{"formula": "NiCl2", "sg": "P63mc", "xc": "MS2", "remark": "other calculations of this phase find no net moment", "magnetic moment per formula unit [μB]": 2.00}
{"formula": "CuHg₂GaS₄", "sg": "I-4, tetragonal", "xc": "r²SCAN", "magnetic moment per formula unit [μB]": 0.00}
{"formula": "GaFeO₃", "sg": "Pm-3m, cubic", "xc": "PBE+U", "remark": "another spin order may be lower", "magnetic moment per formula unit [μB]": 3.92}
{"formula": "TiP2Se6", "sg": "R3", "xc": "r²SCAN+rVV10", "magnetic moment per formula unit [μB]": 0.00}
{"formula": "RaSrMgP₂", "sg": "Cmc2₁, orthorhombic", "xc": "r²SCAN+rVV10", "magnetic moment per formula unit [μB]": 0.00}
{"formula": "TbScFe₂Si₄", "sg": "P2₁/m, monoclinic", "xc": "r²SCAN", "remark": "4f moments left out", "magnetic moment per formula unit [μB]": 0.00}
{"formula": "Sc₂FeSi₂", "sg": "P4/mbm, tetragonal", "xc": "r²SCAN", "magnetic moment per formula unit [μB]": 0.00}
{"formula": "Hg₂ScIn₃Sn₂S₁₂", "sg": "C2/m, monoclinic", "xc": "r²SCAN+rVV10", "magnetic moment per formula unit [μB]": 0.00}
{"formula": "MnRu₄AlB₂", "sg": "R-3m, rhombohedral", "xc": "r²SCAN", "magnetic moment per formula unit [μB]": 0.00}
{"formula": "Ca₂Mn₃F₁₀", "sg": "R-3m, rhombohedral", "xc": "r²SCAN+U", "magnetic moment per formula unit [μB]": 0.00}
{"formula": "L12 Fe3Pt", "sg": "Pm-3m", "xc": "GGA-PBE", "magnetic moment per formula unit [μB]": 8.36}
{"formula": "SrZn₂MoN₄", "sg": "Pc, monoclinic", "xc": "r²SCAN", "magnetic moment per formula unit [μB]": 0.00}